Density: calculated and measured

Rb2SeCl6 (Fm-3m): calculated: HSE 2.881 g/cm³; r2SCAN+rVV10 3.15 g/cm³; r²SCAN 3 g/cm³; GGA-PBE 2.79 g/cm³ | expt.: 3.07 g/cm³ (cubic I1_1)
K2Mg(SeO4)2·6H2O (P21/c): calculated: r²SCAN 2.4 g/cm³ | expt.: 2.365 g/cm³ (monoclinic); 2.36 g/cm³
B2S3 (P21/c): calculated: r2SCAN+rVV10 1.99 g/cm³ | expt.: 1.93 g/cm³ (monoclinic); 1.95 g/cm³ (monoclinic, directly measured density)
α-UO3 (P-3m1): calculated: r2SCAN+U 9.26 g/cm³; r2SCAN+rVV10 9.37 g/cm³; HSE 9.5 g/cm³; r²SCAN 9.29 g/cm³; r2SCAN+D4 9.34 g/cm³ | expt.: 8.34 g/cm³ (UO3(I), hexagonal, calculated from X-ray cell, X-ray diffraction); 7.3 g/cm³ (α, hexagonal)